Simulation summary

Q: What does r2SCAN give for Mg3Sb2 (magnesium antimonide) (Fdd2)?
A: The volume of the conventional unit cell (Z = 8) is 1150 Å³.

Q: What does SevenNet-l3i5 (machine-learned potential) give for β-ZrSi (Cmcm)?
A: The volume of the unit cell (8 atoms) is 142.7 Å³.

Task: estimate the PET-MAD-S 1.6 (machine-learned potential) result for BeZnSi2P4 (I-4).
Answer: cell volume V (Z = 2) 285.5 Å³

Q: What does PBEsol give for Ge1 Se4 Tl2 Zn1 (I-42m)?
A: The unit cell volume (Z = 2) is 400.6 Å³.

Q: What does LDA give for 4H-tin disulfide?
A: The conventional cell volume (6 atoms) is 131.1 Å³.

Task: estimate the PBE result for B4 In1 Ti3 (P-6m2).
Answer: unit cell volume 90.64 Å³ and number of atoms in the cell 8

Q: What does r2SCAN give for galena (lead sulfide)?
A: The unit cell volume (8 atoms) is 211.4 Å³ and the volume per atom is 26.42 Å³.

Task: estimate the PBEsol result for 8H-zinc sulfide (P6_3mc).
Answer: conventional cell volume 307.8 Å³ and number of formula units Z 8

Task: estimate the r2SCAN result for Na2 O11 Ta4 (R-3c).
Answer: unit cell volume (hexagonal axes, Z = 6) 1225 Å³ and volume per atom 12.01 Å³

Q: What does PBE give for anatase (titanium dioxide)?
A: The cell volume V (12 atoms) is 140.3 Å³ and the volume per atom is 11.69 Å³.

Q: What does PBE give for LuTaO4 (lutetium tantalate) (P-4m2)?
A: The unit cell volume (Z = 1) is 67.09 Å³ and the volume per atom is 11.18 Å³.

Task: estimate the r2SCAN result for Y2AuZn (P4/mmm).
Answer: unit cell volume 91.20 Å³ and number of atoms in the cell 4

Task: estimate the PET-OMat-S (machine-learned potential) result for WSO6 (P4mm) (remark: doubtful: it relaxed to a cell whose proportions differ from the given one's by over 8%).
Answer: unit cell volume (8 atoms) 98.66 Å³

Q: What does rev-vdW-DF2 give for InGa2N3 (Imm2)?
A: The unit cell volume (Z = 2) is 157.3 Å³.

Q: What does HSE06 give for P1 Sb2 Y3 (C2/m)?
A: The volume of the conventional unit cell (Z = 2) is 325.8 Å³.

Q: What does r2SCAN+rVV10 give for C2H5F6N2Sb (P2_1/c)?
A: The conventional cell volume is 676.5 Å³ and the number of formula units Z is 4.

Q: What does SevenNet-0 (machine-learned potential) give for Bi4 I1 Na1 O6 (P6/mmm)?
A: The cell volume V is 307.8 Å³ and the number of atoms in the cell is 12.

Task: estimate the SevenNet-l3i5 (machine-learned potential) result for EuTiO3 (Pm-3m).
Answer: volume of the unit cell (Z = 1) 60.99 Å³

Task: estimate the PBEsol result for ordered Mg0.25Cd0.5Zn0.25S0.25Se0.75 (Pm).
Answer: unit-cell volume (8 atoms) 201.7 Å³

Task: estimate the PBEsol result for WC-type CrC (P-6m2).
Answer: volume of the unit cell (2 atoms) 16.10 Å³

Q: What does vdW-DF2 give for cuprostibite (dicopper antimonide)?
A: The unit-cell volume is 114.0 Å³ and the number of formula units Z is 2.

Task: estimate the r2SCAN+rVV10 result for Ba2 Bi1 In1 S5 (Cmc2_1).
Answer: volume of the unit cell (36 atoms) 978.1 Å³

Q: What does r2SCAN give for CaAl2Ge2 (P-3m1)?
A: The unit cell volume (5 atoms) is 107.7 Å³.

Q: What does CHGNet 0.3.0 (machine-learned potential) give for Al1 In1 Sb2 (R3m)?
A: The volume of the unit cell (hexagonal axes) is 397.9 Å³ and the number of formula units Z is 3.

Task: estimate the LDA result for Cr3Pb (Pm-3n) (remark: doubtful).
Answer: unit cell volume 106.6 Å³ and number of atoms in the cell 8

Task: estimate the PBEsol result for Mg1 O3 Zn2 (P3m1).
Answer: unit cell volume (Z = 2) 142.4 Å³ and volume per atom 11.86 Å³

Task: estimate the PBEsol result for L12 Au3Li.
Answer: conventional cell volume 63.16 Å³, number of atoms in the cell 4 and volume per atom 15.79 Å³

Task: estimate the MACE-MPA-0 (machine-learned potential) result for Pt1 Zr3 (P6_3/mmc).
Answer: volume of the unit cell 164.4 Å³ and number of formula units Z 2

Q: What does PBEsol give for Al3 Ga4 N3 Sb4 (R3m)?
A: The unit-cell volume (hexagonal axes) is 840.7 Å³, the number of atoms in the cell is 42 and the volume per atom is 20.02 Å³.

Task: estimate the rVV10 result for Ga1 Na1 S1 Te1 (P-3m1).
Answer: conventional cell volume (Z = 2) 220.3 Å³ and volume per atom 27.54 Å³

Task: estimate the r2SCAN result for Ni8SiP2 (P-3).
Answer: cell volume V (Z = 3) 351.1 Å³

Task: estimate the PBEsol result for RhSn2 (I4/mcm).
Answer: volume of the conventional unit cell 232.5 Å³ and number of formula units Z 4